DFT results

| Crystal | Symmetry | System | Functional | ⟨ε⊥⟩ [%] |
|---|---|---|---|---|
| D022 VAl₃ | - | uniaxial strain ∥ [110]: -1.6% | DFT (PBEsol) | 0.181 |
| GeScSbSe4 | I-4m2 | +2.4% uniaxial strain along [001] | DFT (PBEsol) | -0.148 |
| CaC2-type YC₂ | - | uniaxial strain ∥ [001]: -2% | DFT (PBEsol) | 0.160 |
| L10 TiAl | - | uniaxial strain ∥ [110]: -1% | DFT (PBEsol) | 0.359 |